Computed values

NdCo2As2 in No. 139 was studied in r2SCAN, where its ε_1 at 633 nm equals 2.0 and its optical dielectric constant (imaginary part, 633 nm) equals 15.